Calculated properties

According to PET-MAD-S 1.6 (machine-learned potential), a neutral vacant palladium site in Pt9Pd2Sb (platinum palladium antimonide) (space group No. 123) (vs. pure elements, 24 atoms/cell) has a ΔEf of 0.9 eV. At the DFT (PBEsol) level, a neutral vacant rhodium site (5-fold site) in Ca2Rh3AlSi4 (calcium rhodium aluminum silicide) (space group No. 115) (vs. pure elements, 30 atoms/cell) shows a ΔEf of 2.2 eV. According to r2SCAN+rVV10, a neutral vacant sulfur site in rhombohedral MoS2 (3a position, fractional coordinates 0, 0, 0.25, sulfur-rich environment) has a ΔEf of 3.1 eV. According to r2SCAN meta-GGA, a neutral Ga vacancy in wurtzite GaAs (space group P63mc) (Ga-rich) has a ΔEf of 3.4 eV. At the MACE-MPA-0 (machine-learned potential) level, a neutral vacant zinc site in ZrZn3 intermetallic (space group No. 221) (Zr-rich environment, 32 atoms per supercell) shows a ΔEf of 1.3 eV. According to PET-OMat-S (machine-learned potential), a neutral vacant yttrium site in YRh4Ga2Al intermetallic (space group No. 166) (vs. pure elements, 32 atoms/cell) has a ΔEf of 2.8 eV. At the PET-MAD-S 1.6 (machine-learned potential) level, a neutral tantalum antisite on the molybdenum site in Ta3Mo intermetallic (space group No. 225) (Ta-rich environment, 32 atoms per supercell) shows a ΔEf of -0.1 eV. According to r2SCAN meta-GGA, a neutral vacant tantalum site in Sr4AlTaO8 (strontium aluminum tantalum oxide) (space group No. 65) (Ta-rich) has a ΔEf of 16.3 eV. At the r2SCAN meta-GGA level, a neutral vacant oxygen site in orthorhombic perovskite InBiO3 (space group No. 33) (4a position, fractional coordinates 0.05, 0.61, 0.46, oxygen-rich environment) shows a ΔEf of 4.0 eV. At the r2SCAN+rVV10 level, a neutral In vacancy (next to 6 Pt) in La2Pt3NiIn2 (space group P3m1) (32-atom cell, from the pure elements) shows a ΔEf of 2.2 eV. At the HSE06 hybrid DFT level, neutral boron at an interstitial site in Sr3Ta4O12 (strontium tantalum oxide) (space group No. 204) (vs. pure elements, 38 atoms/cell) (remark: doubtful: it includes the strain energy of another functional's geometry) shows a ΔEf of 3.7 eV. At the HSE06 hybrid DFT level, a neutral vacant niobium site in NbFeB4 (niobium iron boride) (space group No. 191) (vs. pure elements, 24 atoms/cell) (remark: doubtful: it includes the strain energy of another functional's geometry) shows a ΔEf of 3.8 eV.